{"compound": "V6SiSb", "space_group": "Pm-3", "method": "r2SCAN", "computed band gap with spin-orbit coupling [eV]": 0.00}
{"compound": "Ba6SbPo2I3", "space_group": "C2/m", "method": "r2SCAN+rVV10", "computed band gap with spin-orbit coupling [eV]": 0.00}
{"compound": "In17Mo3AsO36", "space_group": "P1", "method": "HSE06", "computed band gap with spin-orbit coupling [eV]": 2.40, "density [g/cm³]": 6.84, "energy above competing phases [meV/atom]": 46}
{"compound": "CoPd12Au3", "space_group": "P4/mmm", "method": "r2SCAN", "computed band gap with spin-orbit coupling [eV]": 0.00}
{"compound": "Au17InAl18S36", "space_group": "Amm2", "method": "B3LYP", "computed band gap with spin-orbit coupling [eV]": 1.76, "density [g/cm³]": 5.74, "energy above competing phases [meV/atom]": 54}
{"compound": "Mg5In4Sn2", "space_group": "Pbam", "method": "r2SCAN", "computed band gap with spin-orbit coupling [eV]": 0.00}
{"compound": "RhBi", "space_group": "Pnma", "measured": "RhBi (B8_1, P63/mmc): band gap 0 eV (a metal, no gap)", "method": "HSE06", "computed band gap with spin-orbit coupling [eV]": 0.00}
{"compound": "Ba4SrSn5O15", "space_group": "P4/mmm", "method": "HSE06", "computed band gap with spin-orbit coupling [eV]": 2.56}
{"compound": "Ti0.5Hf0.5S3", "space_group": "P21/m", "system": "random mixed crystal", "method": "HSE06", "computed band gap with spin-orbit coupling [eV]": 1.46, "computed least direct gap [eV]": 1.50, "computed gap bowing [eV]": 0.27}